| Compound | Symmetry | Case | Method | Bulk modulus [GPa] |
|---|---|---|---|---|
| Ag₂CO₃ | P2₁/m | at 4 GPa | DFT-PBEsol | 95 |
| Al₂Ga₅NAs₆ | R3m | - | DFT-PBEsol | 74 |
| Ni₆VSb | P4/mmm | - | DFT (r2SCAN) | 205 |
| TaW3N | P4/nmm | - | DFT (r2SCAN) | 330 |
| Ni₂BeSi | P4/mmm | - | vdW-DF2 | 155 |
| Pt₃La₂ | Immm | - | DFT (r2SCAN) | 108 |
| V4Fe2N | Fd-3m | - | DFT (r2SCAN) | 199 |
| Al₃Pd₄Sc | R3̄m | - | DFT (r2SCAN) | 150 |
| RhSc₂Si | Amm2 | - | DFT (r2SCAN) | 104 |
| Y3Mg3IrPtCu | P-6 | - | DFT (r2SCAN) | 83 |
| SrPF | Cmcm | - | DFT (r2SCAN) | 60 |
| WSr₃O₆ | R3̄ | - | DFT (r2SCAN) | 103 |
| InPt₃Rh | Cmcm | - | DFT-PBEsol | 237 |
| CuLaOSe | P4/nmm | - | DFT (r2SCAN) | 83 |
| CdMnGeO4 | Pnma | - | r2SCAN+U+rVV10 | 123 |
| Nb₃YO₆ | P6₃/mcm | - | DFT (r2SCAN) | 172 |